1. BeZnSe2 in P-4m2: DFT-r2SCAN powder SHG coefficient 8.00 pm/V, largest nonlinear optical coefficient d with fundamental and second harmonic polarised in the same direction 10.9 pm/V, Miller coefficient 0.065 pm/V
2. half-Heusler HfPdSn in F-43m: DFT-r2SCAN powder SHG coefficient 107 pm/V, largest nonlinear optical coefficient d with fundamental and second harmonic polarised in the same direction 146 pm/V, optical index n 4.158, Miller coefficient 0.025 pm/V
3. Cd2MgSe3 in Imm2: DFT-r2SCAN powder SHG coefficient 14.7 pm/V, largest nonlinear optical coefficient d with fundamental and second harmonic polarised in the same direction 20.2 pm/V, Miller coefficient 0.158 pm/V
4. LiH2PO4 (monolithium phosphate) in Pna21: DFT-r2SCAN powder SHG coefficient 0.29 pm/V, largest nonlinear optical coefficient d with fundamental and second harmonic polarised in the same direction 0.38 pm/V, Miller coefficient 0.153 pm/V